Computed values

SrAu₂Bi₄ [Cmmm]
functional: r2SCAN+rVV10
volume: 29 Å³/atom

Ba2SnRuO6 [Fm-3m]
functional: r2SCAN
energy of formation: -2.2 eV/atom

Nb₂Rh₂B₃ [Pnma]
functional: r2SCAN
net moment: 0.0 μB/atom

monoclinic HfO₂ [P2₁/c], pair made of a vacant hafnium site and niobium on the hafnium site
functional: HSE06
remark: Nb_Hf–v_Hf can rearrange into a lower defect; v_Hf(-4) may not be converged
binding energy (positive if they attract) (Nb_Hf(+1) + v_Hf(-4) → Nb_Hf–v_Hf(-3)): 1.41 eV

C₁₈H₂₈Cl₂F₁₀P₂Pd [P1̄]
functional: r2SCAN + spin-orbit coupling
r2SCAN gap with the coupling: 2.66 eV

Y₃Ag₃TiSe₈ [R3̄m]
functional: r2SCAN+rVV10
energy above hull: 77 meV/atom
cohesive energy: 4.60 eV/atom
density: 5.73 g/cm³

Ag₂CdSnSe₂S₂ [Fmm2], indium on the cadmium site
functional: DD-RSH-CAM
transition level above valence band (+1/0): 1.20 eV
transition level below conduction band (+1/0): 0.01 eV

Y₆CrGe₂S₁₄ [P1], (001) face, S-terminated, with S, Y, GeS, S, Y, YS, 2 S and Cr beneath, from the bulk band edges
functional: r2SCAN
surface ionization energy: 4.6 eV

Bi₃InO₆ [R3̄], iron on the indium site, site 3a at 0 0 0
functional: r2SCAN with HSE06 band edges
remark: further charges may be stable
zero phonon line (electron capture at charge +1): 2.39 eV

CsTlTcF₆ [P4₂nm]
functional: r2SCAN
remark: Some of its fitted couplings may be false, so none of these values can be relied on
Curie Weiss temperature: 0.026 K

Hf₄Fe₃Zn [P4/mmm]
functional: PBEsol
energy of formation: -0.3 eV/atom

GdMgAg [P-62m]
functional: r2SCAN
mean Bader basin volume (Gd): 21.8 Å³
mean Bader basin volume (Mg): 9.7 Å³
mean Bader basin volume (Ag): 40.2 Å³

LaAu₄Al [Cmmm]
functional: r2SCAN
elastic constant (C11): 150 GPa
elastic constant (C12): 82.0 GPa
elastic constant (C13): 99.2 GPa
elastic constant (C22): 183 GPa
elastic constant (C23): 89.9 GPa
elastic constant (C33): 179 GPa

In₂SnO₅ [Cmcm], at 300 K
functional: r2SCAN
frequency below which heat is carried in 100 nm grains (50%): 82 cm-1
frequency below which heat is carried in 100 nm grains (90%): 221 cm-1

K₃Cd₂SbO₆ [C2/m], nitrogen on the oxygen site, site 4i at 0.27 0 0.69
functional: r2SCAN with HSE06 band edges
emission width at 300 K (hole capture at charge -1): 0.53 eV

TaF3Cl [Pm-3m]
functional: LDA
density of states within about 0.2 eV of the Fermi level: 0.326 states/eV per atom
shear modulus (Hill average): 51.60 GPa
Young's modulus (Hill average): 140.9 GPa
elastic constant C11: 450.1 GPa
elastic constant C12: 36.67 GPa
elastic constant C44: 9.26 GPa

Rb2MnBrCl5 [I4mm]
functional: r2SCAN + spin-orbit coupling
orbital moments (spins along c, Mn): -0.002 μB
orbital moments (spins along c, Br): -0.002 μB

Ni₂Cu₃ [C2/m]
functional: HSE06
lowest optical phonon at the zone centre (negative if imaginary): 166.6 cm⁻¹

Nb₅Cu₄Si₄ [I4/m]
functional: r2SCAN
energy of formation: -0.5 eV/atom

LaGa2Si2 [P-3m1]
functional: PBEsol
energy of formation: -0.4 eV/atom

h-LiMnBO₃
functional: r2SCAN+U
Curie Weiss temperature: -64 K

Sc3TiMnP5 [P3m1]
functional: r2SCAN+rVV10
remark: the magnetic order is undecided
net moment: 0.4 μB/atom

RbCe2SbS8 [Cm]
functional: r2SCAN+rVV10
field gradient Vzz (Sb): -20.3 ×10²¹ V/m²
field gradient's asymmetry (Sb): 0.71
quadrupole coupling size (Sb): 266 MHz
highest NQR line (Sb): 73.9 MHz

Ba₂Ga₃Al₅ [P4̄m2]
functional: r2SCAN
mean Bader charge (Ba): 1.17 e
mean Bader charge (Ga): -0.85 e
mean Bader charge (Al): 0.04 e